At the DFT (r2SCAN) level, YbZrSb (P4/nmm, #129) shows a cell volume V (Z = 2) of 155.8 Å³.
According to BEEF-vdW, K2CaSnS4 (P2/m, #10) has a unit-cell volume (Z = 1) of 209.7 Å³.